According to r2SCAN+U+rVV10, VBrCl (P3m1) has a nearest-neighbour bond length d(V–Cl) of 2.52 Å and a nearest-neighbour bond length d(V–Br) of 2.63 Å.